Computed values

r²SCAN+rVV10 run on BaCu2Te2 (space group Pnma), (001) facet, CuTe-terminated, with Cu beneath finished: direction-averaged surface stress (tensile positive) = 1.0 N/m
r2SCAN run on Ta3As (space group C2/c), (100) facet, Ta-terminated, with Ta and Ta beneath finished: direction-averaged surface stress (tensile positive) = -0.2 N/m
r2SCAN run on AuCu3-type UIn3, (111) facet, UIn3-terminated, with UIn3 beneath finished: direction-averaged surface stress (tensile positive) = 0.8 N/m
r2SCAN run on Cu2MnIn (space group Fm-3m), (100) facet, terminated by a half-occupied layer of Cu, with MnIn beneath finished: direction-averaged surface stress (tensile positive) = 0.7 N/m
r2SCAN run on Ba2Pd4AgSb3 (space group P-4m2), (112) facet, PdSb-terminated, with Ba2Pd2AgSb beneath finished: direction-averaged surface stress (tensile positive) = 0.1 N/m
r2SCAN run on Mg2Au3Zn (space group P4/mmm), (100) facet, terminated by a half-occupied layer of Au, with Mg2Zn beneath finished: direction-averaged surface stress (tensile positive) = 1.1 N/m
r2SCAN run on bcc Au, (211) facet, Au-terminated, with Au beneath finished: direction-averaged surface stress (tensile positive) = 0.5 N/m
r2SCAN run on Hf2Ti2N3 (space group C2/m), (001) surface, ending in Ti over N finished: direction-averaged surface stress (tensile positive) = 2.2 N/m
r2SCAN run on SnTaS2 (space group P6_3/mmc), (10-10) facet, Ta-terminated, with Sn2S4 beneath finished: direction-averaged surface stress (tensile positive) = -0.1 N/m
r2SCAN run on P-Ti3AlC, (110) facet, terminated by a half-occupied layer of Ti, with TiAlC beneath finished: direction-averaged surface stress (tensile positive) = 1.6 N/m
r2SCAN run on Pt5ZnAs (space group P4/mmm), (100) facet, terminated by a half-occupied layer of Pt2Zn, with Pt3As beneath finished: direction-averaged surface stress (tensile positive) = 1.7 N/m
r2SCAN run on KBiP2S6 (space group P21), (001) surface, ending in half a plane of K over S finished: direction-averaged surface stress (tensile positive) = 0.1 N/m
r2SCAN run on TiRh4Zn2Al (space group P4/mmm), (001) surface, ending in half a plane of ZnAl over 2 Rh finished: direction-averaged surface stress (tensile positive) = 2.3 N/m
r2SCAN run on CoGa4 (space group R-3m), (0001) facet, Ga-terminated, with Ga and Co beneath finished: direction-averaged surface stress (tensile positive) = -0.3 N/m
r2SCAN run on ordered Ba1.5Ca0.5Si (space group Ibam), (010) facet, Ba-terminated, with Si beneath finished: direction-averaged surface stress (tensile positive) = 0.7 N/m
r2SCAN run on MgHgS2 (space group R3m), (11-20) surface, ending in MgHgS2 over MgHgS2 finished: direction-averaged surface stress (tensile positive) = 0.1 N/m
r2SCAN run on LaCrS3 (space group Pnma), (001) facet, S-terminated, with La beneath finished: direction-averaged surface stress (tensile positive) = 0.2 N/m
r2SCAN run on Ti2B3 (space group Cmcm), (110) facet, Ti-terminated, with Ti and B beneath finished: direction-averaged surface stress (tensile positive) = 1.6 N/m
r2SCAN run on Mg6Ge2Si (space group Immm), (013) facet, terminated by 3 Mg, with Ge2Si beneath finished: direction-averaged surface stress (tensile positive) = 0.6 N/m
r²SCAN+rVV10 run on La2NiSb (space group Pnma), (101) facet, Sb-terminated, with La beneath finished: direction-averaged surface stress (tensile positive) = 0.5 N/m
r2SCAN run on W2N (space group P6_3/mmc), (10-10) facet, W2N-terminated, with W2N beneath finished: direction-averaged surface stress (tensile positive) = 3.5 N/m
r2SCAN run on Ca2GaRuO6 (space group P21/c), (10-1) surface, ending in 2 O over O finished: direction-averaged surface stress (tensile positive) = 1.6 N/m
r2SCAN run on CaNi5Si2 (space group Immm), (100) facet, CaNi5Si2-terminated, with CaNi5Si2 beneath finished: direction-averaged surface stress (tensile positive) = 1.6 N/m
r2SCAN run on B2 ScMg, (110) facet, ScMg-terminated, with ScMg beneath finished: direction-averaged surface stress (tensile positive) = 0.4 N/m
r2SCAN run on YNb6Sn6 (space group P6/mmm), (10-11) surface, ending in 2 Sn over 3 Nb finished: direction-averaged surface stress (tensile positive) = 2.1 N/m
r²SCAN+rVV10 run on InSb3S6 (space group P2_1/m), (001) facet, S-terminated, with Sb and S beneath finished: direction-averaged surface stress (tensile positive) = -0.1 N/m
r²SCAN+U+rVV10 run on C4H8K2N4NiO10 (space group P2_1/c), (11-1) facet, terminated by K (out of KHO), with O (out of CHON), a half-occupied layer of C2O2, H2O2, ON, KHO, C, CHN (out of CHON), HO (out of KHO) and HO beneath finished: direction-averaged surface stress (tensile positive) = 0.1 N/m
r2SCAN run on MgTi2(PO4)3 (space group R-3c), (10-14) facet, O-terminated, with TiO beneath finished: direction-averaged surface stress (tensile positive) = 0.8 N/m
r2SCAN run on HoSe2 (space group P4/nmm), (111) facet, Ho-terminated, with Se beneath finished: direction-averaged surface stress (tensile positive) = 1.6 N/m
r2SCAN run on LiMg2Tl (space group Fm-3m), (111) surface, ending in half a plane of Li over Mg finished: direction-averaged surface stress (tensile positive) = 0.6 N/m
r2SCAN run on PtAlSi (space group F-43m), (110) facet, terminated by a half-occupied layer of PtAlSi, with PtAlSi beneath finished: direction-averaged surface stress (tensile positive) = 0.4 N/m
r²SCAN+rVV10 run on LaTe2 (space group P4/nmm), (100) surface, ending in LaTe2 over LaTe2 finished: direction-averaged surface stress (tensile positive) = 0.5 N/m